DFT results

DFT (PBEsol) predicts that monoclinic Ba₂CdB₂O₆ in No. 12 has a lowest optical phonon at the zone centre (negative if imaginary) of 86.58 cm⁻¹, a mean electronic relative permittivity of 3.667 and a long-wavelength refractive index (mean over directions) of 1.915. r2SCAN meta-GGA predicts that ScAl3Si2O10 in Pnn2 has a lowest optical phonon at the zone centre (negative if imaginary) of -78.15 cm⁻¹, a mean electronic relative permittivity of 2.815 and a long-wavelength refractive index (mean over directions) of 1.678.